Computed values

Crystal & Space group & Method & Result \\
\hline
InP & R-3m & DFT (PBE) & cell volume V (hexagonal axes, Z = 6) 320.1 Å³ \\
NiCu2 & C2/m & DFT (r2SCAN) & volume of the conventional unit cell 132.8 Å³; number of atoms in the cell 12 \\
GaLiCs$_{2}$H$_{6}$ & #164 & PET-MAD-S 1.6 (machine-learned potential) & volume of the conventional unit cell 163.0 Å³; number of formula units Z 1 \\
WK$_{2}$OF$_{6}$ & #8 & r2SCAN+U+rVV10 & unit cell volume 360.4 Å³; number of formula units Z 2 \\